PBEsol run on orthorhombic PbCuPt2O6 (Cmmm), at the lattice parameters of PbPdPt2O6 (remark: doubtful: the average over energy may be far from the value at the Fermi level itself, and can even change the other way) finished: DOS within ~0.2 eV of EF = 0.520 states/eV per atom
r2SCAN run on tetragonal Ba3Sc2F12 (P4/mbm) (remark: without LO-TO splitting) finished: maximum zone-center phonon frequency (no LO-TO splitting) = 507 cm^-1
r2SCAN run on monoclinic NaBeGaCl4 (P21/m) finished: sodium electric field gradient (Vzz) = 0.46 ×10²¹ V/m², quadrupole asymmetry parameter for sodium = 0.65, abs(CQ) for Na = 1.16 MHz, highest nuclear quadrupole resonance frequency of sodium = 0.619 MHz, beryllium electric field gradient (Vzz) = -0.10 ×10²¹ V/m², quadrupole asymmetry parameter for beryllium = 0.14
r²SCAN+rVV10 run on monoclinic NaC4 (C2/m) finished: magnetization M = 0.00 μB/atom
r²SCAN+rVV10 run on monoclinic Au4GaBi5 (C2/m) finished: D(EF) = 0.40 per eV per atom
HSE06 + SOC run on monoclinic BiTaF8 (P21/m), electrons as charge carriers finished: Seebeck coefficient α for a doping density of 1e+18/cm³ at 600 K = -724 μV K⁻¹, Seebeck coefficient α for a doping density of 1e+19/cm³ at 600 K = -526 μV K⁻¹, Seebeck coefficient α for a doping density of 1e+20/cm³ at 600 K = -328 μV K⁻¹, Seebeck coefficient α for a doping density of 1e+21/cm³ at 600 K = -137 μV K⁻¹
optB88-vdW run on tetragonal LaLuZrGa2 (I-4m2), under 8 GPa finished: DOS within ~0.2 eV of EF = 0.994 states/eV per atom
HSE06 run on monoclinic Na2Ag2ThTe4 (C2/m) finished: computed bandgap energy = 1.05 eV
r²SCAN+rVV10 with HSE06 band edges run on Ba3P2O8 (0001) (R-3m)/Ba3As2O8 (0001) (R-3m) stack finished: hole barrier from Ba3P2O8 into Ba3As2O8 = 0.224 eV, electron barrier from Ba3As2O8 into Ba3P2O8 = 1.01 eV
HSE06 run on wurtzite GaN, Mg_i migration, q = +2 (remark: this method missed its lab check) finished: activation energy for 3D migration = 2.13 eV
r2SCAN run on monoclinic RbCrIO6 (C2) finished: 2p orbital population per O atom (occupied states) = 4.9, centre of gravity of the occupied O 2p states with respect to the top of the valence band = -3.15 eV
BLYP run on monoclinic BaSrCaB2O6 (Cm) finished: average electronic part of the relative permittivity = 3.244, long-wavelength refractive index n∞ averaged over polarisation directions = 1.801